DFT results

crystal  symmetry  method  result
Pd12In3Bi  P4/mmm  DFT-r2SCAN  elastic stiffness constant C<sub>11</sub> 183 GPa; elastic stiffness constant C<sub>12</sub> 148 GPa; elastic stiffness constant C<sub>13</sub> 140 GPa; elastic stiffness constant C<sub>33</sub> 185 GPa; elastic stiffness constant C<sub>44</sub> 65.5 GPa; elastic stiffness constant C<sub>66</sub> 66.7 GPa
Y2ScIrGa3Ge2  Amm2  DFT-r2SCAN  elastic stiffness constant C<sub>11</sub> 212 GPa; elastic stiffness constant C<sub>12</sub> 73.9 GPa; elastic stiffness constant C<sub>13</sub> 63.2 GPa; elastic stiffness constant C<sub>22</sub> 156 GPa; elastic stiffness constant C<sub>23</sub> 62.4 GPa; elastic stiffness constant C<sub>33</sub> 168 GPa
triclinic C<sub>3</sub>H<sub>11</sub>N<sub>6</sub>O<sub>3</sub>PS<sub>2</sub>  P-1, No. 2  r²SCAN+rVV10  elastic stiffness constant C<sub>11</sub> 31.3 GPa; elastic stiffness constant C<sub>12</sub> 9.6 GPa; elastic stiffness constant C<sub>13</sub> 17.4 GPa; elastic stiffness constant C<sub>22</sub> 39.2 GPa; elastic stiffness constant C<sub>23</sub> 13.1 GPa; elastic stiffness constant C<sub>33</sub> 31.9 GPa
orthorhombic In<sub>2</sub>ZnPt<sub>2</sub>RhY<sub>3</sub>  Amm2, No. 38  DFT-r2SCAN  elastic stiffness constant C<sub>44</sub> 31.7 GPa; elastic stiffness constant C<sub>55</sub> 54.1 GPa; elastic stiffness constant C<sub>66</sub> 40.1 GPa
Sr5N2S2  C2/m  r²SCAN+rVV10  elastic stiffness constant C<sub>44</sub> 35.3 GPa; elastic stiffness constant C<sub>55</sub> 36.3 GPa; elastic stiffness constant C<sub>66</sub> 31.6 GPa; elastic stiffness constant C<sub>15</sub> 0.9 GPa; elastic stiffness constant C<sub>25</sub> -5.9 GPa; elastic stiffness constant C<sub>35</sub> 13.1 GPa
tetragonal Ga<sub>8</sub>Cu<sub>4</sub>Yb  I4/mmm, No. 139  DFT-r2SCAN  elastic stiffness constant C<sub>11</sub> 140 GPa; elastic stiffness constant C<sub>12</sub> 94.2 GPa; elastic stiffness constant C<sub>13</sub> 62.2 GPa; elastic stiffness constant C<sub>33</sub> 153 GPa; elastic stiffness constant C<sub>44</sub> 41.4 GPa; elastic stiffness constant C<sub>66</sub> 48.9 GPa
monoclinic Ir<sub>2</sub>Ca<sub>2</sub>Si<sub>2</sub>C  C2/m, No. 12  DFT-r2SCAN  elastic stiffness constant C<sub>11</sub> 180 GPa; elastic stiffness constant C<sub>12</sub> 76.8 GPa; elastic stiffness constant C<sub>13</sub> 64.0 GPa; elastic stiffness constant C<sub>22</sub> 205 GPa; elastic stiffness constant C<sub>23</sub> 66.1 GPa; elastic stiffness constant C<sub>33</sub> 208 GPa
monoclinic C<sub>17</sub>H<sub>20</sub>O  Cc, No. 9  r²SCAN+rVV10  elastic stiffness constant C<sub>44</sub> 5.1 GPa; elastic stiffness constant C<sub>55</sub> 5.1 GPa; elastic stiffness constant C<sub>66</sub> 9.7 GPa; elastic stiffness constant C<sub>15</sub> 1.5 GPa; elastic stiffness constant C<sub>25</sub> -1.4 GPa; elastic stiffness constant C<sub>35</sub> -0.7 GPa
orthorhombic Li<sub>7</sub>Ge<sub>2</sub>  Cmmm, No. 65  DFT-r2SCAN  elastic stiffness constant C<sub>44</sub> 10.6 GPa; elastic stiffness constant C<sub>55</sub> 39.7 GPa; elastic stiffness constant C<sub>66</sub> 44.3 GPa
cubic SnAuTe  P2<sub>1</sub>3, No. 198  r²SCAN+rVV10  elastic stiffness constant C<sub>11</sub> 116 GPa; elastic stiffness constant C<sub>12</sub> 53.5 GPa; elastic stiffness constant C<sub>44</sub> 23.7 GPa
monoclinic CrCo<sub>2</sub>O<sub>5</sub>  C2/c, No. 15  r²SCAN+U  elastic stiffness constant C<sub>46</sub> -5.3 GPa
triclinic InMnO<sub>3</sub>  P-1, No. 2  r²SCAN+U  elastic stiffness constant C<sub>24</sub> 20.2 GPa; elastic stiffness constant C<sub>25</sub> -8.7 GPa; elastic stiffness constant C<sub>26</sub> 8.6 GPa; elastic stiffness constant C<sub>34</sub> 21.7 GPa; elastic stiffness constant C<sub>35</sub> -15.0 GPa; elastic stiffness constant C<sub>36</sub> 0.2 GPa
Y4GeBiSe2  P2/m  r²SCAN+rVV10  elastic stiffness constant C<sub>11</sub> 126 GPa; elastic stiffness constant C<sub>12</sub> 37.2 GPa; elastic stiffness constant C<sub>13</sub> 46.9 GPa; elastic stiffness constant C<sub>22</sub> 131 GPa; elastic stiffness constant C<sub>23</sub> 50.6 GPa; elastic stiffness constant C<sub>33</sub> 119 GPa
cubic Sc<sub>5</sub>AgS<sub>8</sub>  F-43m, No. 216  DFT-r2SCAN  elastic stiffness constant C<sub>11</sub> 97.3 GPa; elastic stiffness constant C<sub>12</sub> 65.3 GPa; elastic stiffness constant C<sub>44</sub> 30.0 GPa
orthorhombic LaSr<sub>2</sub>F<sub>8</sub>  Immm, No. 71  DFT-r2SCAN  elastic stiffness constant C<sub>11</sub> 160 GPa; elastic stiffness constant C<sub>12</sub> 57.5 GPa; elastic stiffness constant C<sub>13</sub> 35.6 GPa; elastic stiffness constant C<sub>22</sub> 111 GPa; elastic stiffness constant C<sub>23</sub> 42.9 GPa; elastic stiffness constant C<sub>33</sub> 133 GPa
orthorhombic SrRbPO<sub>4</sub>  Pnma, No. 62  DFT-r2SCAN  elastic stiffness constant C<sub>11</sub> 134 GPa; elastic stiffness constant C<sub>12</sub> 38.3 GPa; elastic stiffness constant C<sub>13</sub> 25.2 GPa; elastic stiffness constant C<sub>22</sub> 117 GPa; elastic stiffness constant C<sub>23</sub> 50.1 GPa; elastic stiffness constant C<sub>33</sub> 106 GPa
orthorhombic MoW<sub>2</sub>Si<sub>6</sub>  C222, No. 21  DFT-r2SCAN  elastic stiffness constant C<sub>44</sub> 157 GPa; elastic stiffness constant C<sub>55</sub> 157 GPa; elastic stiffness constant C<sub>66</sub> 188 GPa
monoclinic VHfTe<sub>4</sub>  P2/m, No. 10  r²SCAN+rVV10  elastic stiffness constant C<sub>11</sub> 79.0 GPa; elastic stiffness constant C<sub>12</sub> 19.5 GPa; elastic stiffness constant C<sub>13</sub> 20.1 GPa; elastic stiffness constant C<sub>22</sub> 86.1 GPa; elastic stiffness constant C<sub>23</sub> 17.7 GPa; elastic stiffness constant C<sub>33</sub> 36.8 GPa
monoclinic Au<sub>2</sub>ZrSc  Pm, No. 6  DFT-r2SCAN  elastic stiffness constant C<sub>11</sub> 163 GPa; elastic stiffness constant C<sub>12</sub> 108 GPa; elastic stiffness constant C<sub>13</sub> 73.1 GPa; elastic stiffness constant C<sub>22</sub> 204 GPa; elastic stiffness constant C<sub>23</sub> 103 GPa; elastic stiffness constant C<sub>33</sub> 232 GPa
Ca3Pd7Zn2  R-3m  DFT-r2SCAN  elastic stiffness constant C<sub>11</sub> 165 GPa; elastic stiffness constant C<sub>12</sub> 78.4 GPa; elastic stiffness constant C<sub>13</sub> 71.0 GPa; elastic stiffness constant C<sub>33</sub> 188 GPa; elastic stiffness constant C<sub>44</sub> 34.1 GPa; elastic stiffness constant C<sub>14</sub> 10.1 GPa
orthorhombic Sc<sub>5</sub>SbSe<sub>4</sub>  Immm, No. 71  DFT-r2SCAN  elastic stiffness constant C<sub>11</sub> 139 GPa; elastic stiffness constant C<sub>12</sub> 26.9 GPa; elastic stiffness constant C<sub>13</sub> 81.8 GPa; elastic stiffness constant C<sub>22</sub> 196 GPa; elastic stiffness constant C<sub>23</sub> 27.0 GPa; elastic stiffness constant C<sub>33</sub> 140 GPa
La2AlSn2  C2/m  DFT-r2SCAN  elastic stiffness constant C<sub>44</sub> 59.0 GPa; elastic stiffness constant C<sub>55</sub> 17.1 GPa; elastic stiffness constant C<sub>66</sub> 29.7 GPa; elastic stiffness constant C<sub>15</sub> -12.6 GPa; elastic stiffness constant C<sub>25</sub> 2.5 GPa; elastic stiffness constant C<sub>35</sub> -16.7 GPa
orthorhombic Y<sub>4</sub>LaSb<sub>5</sub>  Immm, No. 71  r²SCAN+rVV10  elastic stiffness constant C<sub>11</sub> 113 GPa; elastic stiffness constant C<sub>12</sub> 18.1 GPa; elastic stiffness constant C<sub>13</sub> 60.1 GPa; elastic stiffness constant C<sub>22</sub> 155 GPa; elastic stiffness constant C<sub>23</sub> 18.4 GPa; elastic stiffness constant C<sub>33</sub> 113 GPa
tetragonal Zn<sub>2</sub>Y<sub>5</sub>Sb  I4/mcm, No. 140  DFT-r2SCAN  elastic stiffness constant C<sub>11</sub> 111 GPa; elastic stiffness constant C<sub>12</sub> 29.7 GPa; elastic stiffness constant C<sub>13</sub> 45.1 GPa; elastic stiffness constant C<sub>33</sub> 85.6 GPa; elastic stiffness constant C<sub>44</sub> 46.4 GPa; elastic stiffness constant C<sub>66</sub> 28.8 GPa